Computed values

With PET-OMAD-S (machine-learned potential), we obtain for In3Ag5O4 (space group C2/m) a conventional cell volume of 458.3 Å³, a number of atoms in the cell of 24 and a volume per atom of 19.10 Å³. Calculations on Zn4SiO6 (space group P3) with HSE06 yield a conventional cell volume of 140.4 Å³ and a number of atoms in the cell of 11. Calculations on Y6TaNbO14 (space group C2) with r2SCAN yield a conventional cell volume of 585.8 Å³ and a number of atoms in the cell of 44. Calculations on MoW3Te8 (space group P-6m2) with r2SCAN+rVV10 yield a conventional cell volume of 339.5 Å³ and a number of formula units Z of 1. With SevenNet-0 (machine-learned potential), we obtain for layered perovskite Sr2MoO4 (space group I4/mmm) a conventional cell volume of 209.5 Å³ and a number of atoms in the cell of 14. Calculations on AuIn2 (space group I4/mcm) with r2SCAN yield a conventional cell volume of 266.7 Å³ and a number of atoms in the cell of 12. With LDA, we obtain for 2H ε-GaSe a conventional cell volume of 187.8 Å³ and a number of atoms in the cell of 8. Calculations on B4N3P (space group P3m1) with r2SCAN yield a conventional cell volume of 57.75 Å³ and a number of formula units Z of 1. With PBEsol, we obtain for LiZn (space group Pm-3m) a conventional cell volume (Z = 1) of 28.07 Å³ and a volume per atom of 14.04 Å³. Calculations on TlInP2Se6 (space group P-1) with HSE06+D3 (remark: D3 may have made this false) yield a conventional cell volume (Z = 2) of 510.2 Å³. Calculations on BaSr3Sn4O8 (space group P1) with SevenNet-l3i5+D3(BJ) (machine-learned potential) yield a conventional cell volume of 286.3 Å³, a number of formula units Z of 1 and a volume per atom of 17.89 Å³. Calculations on zabuyelite (Li2CO3) with PBEsol yield a conventional cell volume of 233.0 Å³ and a number of atoms in the cell of 24. Calculations on Ga4N3As (space group P3m1) with GFN1-xTB (tight binding) yield a conventional cell volume of 125.2 Å³ and a number of atoms in the cell of 8. With r2SCAN, we obtain for dreyerite (BiVO4) a conventional cell volume of 344.8 Å³ and a number of formula units Z of 4. Calculations on ZrNb3N4 (space group Pm-3m) with r2SCAN yield a conventional cell volume of 88.42 Å³ and a number of atoms in the cell of 8. Calculations on AuScTe (space group R-3m) with r2SCAN yield a conventional cell volume (hexagonal axes, Z = 6) of 508.9 Å³ and a volume per atom of 28.27 Å³. Calculations on columbite-type NiV2O6 with r2SCAN+U yield a conventional cell volume of 354.2 Å³, a number of formula units Z of 4 and a volume per atom of 9.840 Å³. With MACE-MPA-0 (machine-learned potential), we obtain for LiPr2S3H (space group Immm) a conventional cell volume (14 atoms) of 267.6 Å³ and a volume per atom of 19.11 Å³. With PET-OMat-S (machine-learned potential), we obtain for Ag (space group C2/m) a conventional cell volume (2 atoms) of 35.73 Å³. Calculations on AgIrCu2Al2 (space group Fmm2) with PET-OMat-S (machine-learned potential) yield a conventional cell volume of 364.5 Å³, a number of atoms in the cell of 24 and a volume per atom of 15.19 Å³. Calculations on Sr2Zn3Al4Si (space group P-4m2) with r2SCAN yield a conventional cell volume of 204.4 Å³ and a number of atoms in the cell of 10. Calculations on MnFe2Pd4Pt5 (space group Pmm2) with CHGNet 0.3.0 (machine-learned potential) yield a conventional cell volume (12 atoms) of 178.7 Å³. With PBE+D3, we obtain for In2GaAs3 (space group P3m1) a conventional cell volume (Z = 1) of 163.5 Å³. Calculations on Cu2AlRhO4 (space group R-3m) with r2SCAN yield a conventional cell volume (hexagonal axes) of 258.7 Å³ and a number of formula units Z of 3. With PET-OMat-S+D3(BJ) (machine-learned potential), we obtain for ScCuSe2 (space group C2/m) a conventional cell volume of 317.1 Å³, a number of atoms in the cell of 16 and a volume per atom of 19.82 Å³. Calculations on Cu5Zn (space group Cmmm) with r2SCAN yield a conventional cell volume of 141.0 Å³, a number of formula units Z of 2 and a volume per atom of 11.75 Å³. With LDA, we obtain for hcp Sc (space group P63/mmc) a conventional cell volume of 45.08 Å³, a number of atoms in the cell of 2 and a volume per atom of 22.54 Å³. With LDA, we obtain for Ag5Zn (space group Pmmm) a conventional cell volume (6 atoms) of 93.90 Å³ and a volume per atom of 15.65 Å³. Calculations on Ti5C2N3 (space group C2/m) with PBEsol yield a conventional cell volume of 190.4 Å³ and a number of formula units Z of 2. Calculations on MgBeGe2As4 (space group I-4) with r2SCAN yield a conventional cell volume (Z = 2) of 354.9 Å³. Calculations on ZnO (space group I4cm) with r2SCAN yield a conventional cell volume of 213.3 Å³, a number of atoms in the cell of 16 and a volume per atom of 13.33 Å³. Calculations on InGaPAs (space group P3m1) with PBE+D3(BJ) yield a conventional cell volume (12 atoms) of 290.8 Å³ and a volume per atom of 24.23 Å³.